Simulation summary

* Nb4Ga2C [Fd-3m]: r²SCAN, intrinsic part, bands filled at 300 K spin Hall conductivity in r2SCAN with the spin along its own flow 0 ħ/e S/cm, spin Hall conductivity in r2SCAN -526 ħ/e S/cm
* MnO₆SeSr [P312]: r²SCAN+U (remark: without LO-TO splitting) highest zone-center phonon 714 cm-1